[SevenNet-l3i5 (machine-learned potential)] Ru-Pt-Ni-Al compound RuPtNi2Al4 [P4mm]: unit-cell volume = 104.8 Å³, number of formula units Z = 1, volume per atom = 13.10 Å³
[DFT (r2SCAN)] Na2CN2 [C2/m]: unit-cell volume = 127.8 Å³, number of formula units Z = 2
[hybrid DFT (HSE06)] Sc4SnSiO4 [Cmmm]: unit-cell volume = 327.2 Å³, number of atoms in the cell = 20, volume per atom = 16.36 Å³
[r2SCAN+U+rVV10] Rb2Zn(SO4)2·6H2O [P2_1/c]: unit-cell volume = 658.4 Å³, number of atoms in the cell = 62, volume per atom = 10.62 Å³
[r2SCAN+U] Ni7GeO12 [C2]: unit-cell volume = 400.8 Å³, number of atoms in the cell = 40
[SevenNet-l3i5 (machine-learned potential)] cadmium scandium aluminum oxide (Cd2Sc3AlO8) [R-3m]: unit-cell volume (hexagonal axes) = 535.1 Å³, number of formula units Z = 3, volume per atom = 12.74 Å³
[DFT (r2SCAN)] G-phase Hf6Co16Ge7: unit-cell volume = 1520 Å³, number of formula units Z = 4
[PET-MAD-S 1.6+D3(BJ) (machine-learned potential)] BaS3 [Aea2]: unit-cell volume = 447.4 Å³, number of formula units Z = 4
[HSEsol] cerium cobalt boride (CeCo3B2) [P6/mmm]: unit-cell volume = 65.64 Å³, number of atoms in the cell = 6
[DFT (r2SCAN)] platinum hafnium oxide (PtHfO4) [P2/m]: unit-cell volume (18 atoms) = 245.2 Å³
[DFT (r2SCAN)] CuPt-ordered Ga2PAs [R3m]: unit-cell volume (hexagonal axes) = 257.4 Å³, number of formula units Z = 3
[r2SCAN+rVV10] nickel telluride (NiTe2) [Pa-3]: unit-cell volume (Z = 4) = 257.0 Å³, volume per atom = 21.42 Å³
[r2SCAN+rVV10] cadmium telluride (CdTe) [P4_2/mnm]: unit-cell volume = 291.3 Å³, number of formula units Z = 4
[r2SCAN-L] GaAl2BSb4 [P3m1]: unit-cell volume (Z = 1) = 211.8 Å³
[DFT (r2SCAN)] yttrium fluoride (YF2) [I4/mmm]: unit-cell volume = 83.46 Å³, number of atoms in the cell = 6
[r2SCAN+rVV10] Nb-Mo-Al compound Nb3Mo3Al2 [R32]: unit-cell volume (hexagonal axes) = 386.9 Å³, number of formula units Z = 3
[DFT (r2SCAN)] YIn(BO3)2 [R-3]: unit-cell volume (hexagonal axes, Z = 3) = 335.4 Å³
[DFT-PBE] MnBr2 [P-3m1]: unit-cell volume (3 atoms) = 94.17 Å³
[DFT (r2SCAN)] Rb2SiF6 [P63mc]: unit-cell volume (Z = 2) = 281.2 Å³, volume per atom = 15.62 Å³
[DFT (r2SCAN)] hafnium indium phosphide (Hf2InP) [R-3m]: unit-cell volume (hexagonal axes) = 247.0 Å³, number of atoms in the cell = 12
[DFT (r2SCAN)] Pd-Pt-In compound PdPtIn2 [Fm-3m]: unit-cell volume = 280.7 Å³, number of formula units Z = 4, volume per atom = 17.55 Å³
[PET-OMat-S (machine-learned potential)] beta-CuCNS [P6_3mc]: unit-cell volume (8 atoms) = 140.4 Å³, volume per atom = 17.55 Å³
[SevenNet-l3i5 (machine-learned potential)] La-Rh-Sn compound LaRhSn2 [Cmcm]: unit-cell volume (Z = 4) = 405.5 Å³, volume per atom = 25.34 Å³
[MACE-MPA-0 (machine-learned potential)] Nb-Al-Co compound Nb2AlCo5 [C222]: unit-cell volume = 205.1 Å³, number of atoms in the cell = 16